{"compound": "Au7 Cs2 Rb2 Sn2", "space_group": "R3m", "method": "DFT-PBEsol", "cell volume V (hexagonal axes) [Å³]": 1177, "number of atoms in the cell": 39, "volume per atom [Å³]": 30.18}